Computed values

SnHfS4 (space group No. 164) by DFT (LDA) => conventional cell volume 127.1 Å³, number of formula units Z 1